HfPdSe₄ in P2/m, no. 10 by r²SCAN+rVV10 -> unit cell volume (Z = 1) 139.1 Å³
Pb₃Sn₂SSe₄ in R3m, no. 160 by PET-OMat-S (machine-learned potential) -> unit cell volume (hexagonal axes, Z = 3) 856.2 Å³
SrNiGa3 in I4mm by PET-OMat-S (machine-learned potential) -> conventional cell volume 197.0 Å³, number of atoms in the cell 10
TaNi₆Cu in P-6m2, no. 187 by PET-OMat-S (machine-learned potential) -> unit-cell volume 93.25 Å³, number of atoms in the cell 8
TiAl in P4/nmm, no. 129 by PBEsol -> unit cell volume (4 atoms) 64.39 Å³
ordered W₀.₅Mo₀.₅Ru₃ in P-6m2, no. 187 by PBE -> unit cell volume (8 atoms) 114.2 Å³, volume per atom 14.28 Å³
Zr₃Ti₃CoSe₂ in P-62m, no. 189 by PBEsol -> unit cell volume 150.9 Å³, number of formula units Z 1, volume per atom 16.77 Å³
KTiF5 in C2/m by r2SCAN -> cell volume V (14 atoms) 208.5 Å³
TiAg3 in Fm-3m by MACE-MPA-0 (machine-learned potential) -> unit cell volume 284.3 Å³, number of formula units Z 4
SrPd₃Au₂ in Cmmm, no. 65 by r2SCAN -> conventional cell volume (Z = 2) 235.9 Å³
Li₂CoInO₄ in C2/m, no. 12 by r2SCAN -> unit cell volume 604.2 Å³, number of formula units Z 8
WSnS₄ in P-6m2, no. 187 by HSE06+D3(BJ) -> unit cell volume 113.1 Å³, number of formula units Z 1
TeSeO in P2₁, no. 4 by r²SCAN+rVV10 -> unit cell volume (Z = 24) 1598 Å³, volume per atom 22.19 Å³
GeGaSbSe in P3m1, no. 156 by rVV10 (remark: doubtful: it relaxed to a cell whose proportions differ from the given one's by over 8%) -> conventional cell volume (Z = 1) 112.4 Å³, volume per atom 28.09 Å³
Mo₈CrW in P-1, no. 2 by HSEsol -> unit cell volume 148.0 Å³, number of formula units Z 1, volume per atom 14.80 Å³
A15 V₃As in Pm-3n, no. 223 by HSE06 -> cell volume V 102.4 Å³, number of atoms in the cell 8
Cs₂NaGaF₆ in Fm-3m, no. 225 by PET-OMAD-S (machine-learned potential) -> cell volume 648.5 Å³, number of formula units Z 4
BaSrCuGe2Si in Fmmm by r2SCAN -> unit-cell volume (48 atoms) 1194 Å³
Au₂SiSe₃ in Cc, no. 9 by LDA -> unit-cell volume 530.2 Å³, number of formula units Z 4
GaAl₆NP₆ in Cm, no. 8 by PBEsol -> unit cell volume 520.7 Å³, number of formula units Z 2
BaCuCrAs2 in I-4m2 by PBEsol -> unit-cell volume (10 atoms) 208.4 Å³
SrPdCd2 in Cmcm by r2SCAN -> volume of the conventional unit cell 384.8 Å³, number of atoms in the cell 16
CrHfTaO₆ in P4₂nm, no. 102 by PBE -> conventional cell volume 210.2 Å³, number of atoms in the cell 18
ZrNiSi2 in Pmn21 by PBE -> volume of the unit cell (Z = 2) 115.9 Å³
Na₂O in Fm-3m, no. 225 by PBE -> conventional cell volume 174.8 Å³, number of atoms in the cell 12
Rh₆PbP₄ in P-6m2, no. 187 by PBE -> unit cell volume 160.6 Å³, number of atoms in the cell 11
AlB2-type LuB₂ by PBEsol -> cell volume 32.65 Å³, number of atoms in the cell 3
Rb₂CaMnF₆ in Fm-3m, no. 225 by r2SCAN -> cell volume (Z = 4) 652.4 Å³
CuBe18BSe20 in P2 by HSE06 -> unit cell volume 682.8 Å³, number of atoms in the cell 40
NaLiTi₄O₈ in F-43m, no. 216 by PBE -> cell volume 633.8 Å³, number of formula units Z 4
Ge₄RuP₄ in P1, no. 1 by vdW-DF3-opt2 -> unit cell volume (9 atoms) 163.7 Å³
Y₂MnZn₄Ga₃ in P-4m2, no. 115 by PBEsol -> conventional cell volume 174.4 Å³, number of formula units Z 1